DFT results

Crystal & Space group & Theory & Remark & Result \\
\hline
hexagonal CsMo$_3$Se$_3$ & P6$_3$/m & r²SCAN & - & conventional cell volume 368.9 Å³; number of atoms in the cell 14; volume per atom 26.35 Å³ \\
Ni2Ga2Ge & C2/m & r²SCAN & - & conventional cell volume (10 atoms) 136.8 Å³; volume per atom 13.68 Å³ \\
AuNa2Ag & I-4m2 & PET-MAD-S 1.6 (machine-learned potential) & - & conventional cell volume 160.9 Å³; number of formula units Z 2 \\
Hg4SeTe3 & P-4m2 & Stillinger-Weber (force field) & - & conventional cell volume (8 atoms) 258.0 Å³ \\
trigonal FrCu$_3$S$_2$ & P-3m1 & PET-MAD-S 1.6 (machine-learned potential) & doubtful: it relaxed to a cell whose proportions differ from the given one's by over 8% & conventional cell volume 171.6 Å³; number of atoms in the cell 6 \\
trigonal SnO$_2$ & P3$_2$21 & SevenNet-0 (machine-learned potential) & - & conventional cell volume (Z = 3) 159.1 Å³ \\
trigonal Ca$_2$SnSbI$_5$ & P3m1 & r2SCAN+rVV10 & - & conventional cell volume (Z = 1) 360.7 Å³ \\
monoclinic HfZr$_2$TaTe$_8$ & P2/m & PBE+D3(BJ) & - & conventional cell volume (12 atoms) 329.9 Å³ \\
tetragonal Hf$_2$CoBi & P4/nmm & r²SCAN & - & conventional cell volume 174.1 Å³; number of formula units Z 2; volume per atom 21.76 Å³ \\
rock-salt AlAs & Fm-3m & GFN1-xTB (tight binding) & - & conventional cell volume (8 atoms) 132.2 Å³; volume per atom 16.53 Å³ \\
orthorhombic Zr$_3$Ni & Cmcm & r²SCAN & - & conventional cell volume (Z = 4) 318.6 Å³; volume per atom 19.91 Å³ \\
monoclinic Rb$_2$CoMnS$_4$ & C2 & r²SCAN & - & conventional cell volume 425.6 Å³; number of atoms in the cell 16 \\